Computed values

[r2SCAN+DMFT at 600 K with no U on the anions, paramagnetic, at long wavelengths] Ni7GeO12 [R3], double counting: following, bands: r2scan, kelvin: 600, wavelength: 633: long-wavelength refractive index from DMFT = 3.73